Simulation summary

[DFT (PBEsol)] LiRuF6 in R-3: lowest zone-centre optic mode frequency (negative when imaginary) = 66.88 cm^-1
[DFT (r2SCAN)] cadmium indium sulfide in Fd-3m, (110) surface, top layer half a layer of S, then half a layer of In, half a layer of S and CdInS2: Δz of surface S (positive away from the slab center) = 0.20 angstrom
[hybrid DFT (HSE06)] AlTa4Te6Se2 in Imm2: theoretical VBM–CBM gap = 0.6 eV
[DFT (r2SCAN)] Ti3Au4Al2 in P-3m1: aluminum electric field gradient (Vzz) = -0.82 ×10²¹ V/m², EFG asymmetry parameter η at the Al site = 0.00, magnitude of CQ(Al) = 2.92 MHz, highest NQR transition frequency for Al = 0.875 MHz
[r2SCAN+rVV10 and r2SCAN] CuGa2AsTe2 in I-4m2: average energy of the polar longitudinal-optic modes = 28 meV
[DFT (r2SCAN)] Cu2SnS2 in Pm: C11 = 36.9 GPa, C12 = 32.4 GPa, C13 = 30.4 GPa, C22 = 105 GPa, C23 = 41.9 GPa, C33 = 61.3 GPa
[DFT (r2SCAN)] CaRh2In5 in Immm: mean Ca Bader volume = 16.4 Å^3, mean Rh Bader volume = 24.0 Å^3, mean In Bader volume = 23.1 Å^3
[hybrid DFT (HSE06)] Zr3VIn2C2 in P3m1, (11-20) surface, 4.9 Å thick film: theoretical VBM–CBM gap = 0.0 eV